Calculated properties

PET-OMAD-S (machine-learned potential) run on CaAl₂Te₄ (space group I422) finished: absolute entropy at 298.15 K = 284.48 J/(mol K)